RhInSn (Ima2); PBEsol+DMFT; coefficient of the T-linear term in the electronic heat capacity 3.342 mJ/(mol K²)
trigonal VW2Se4Te2 (P3m1), on the lattice of TaW2Se4Te2; PBEsol+DMFT; coefficient of the T-linear term in the electronic heat capacity 25.641 mJ/(mol K²)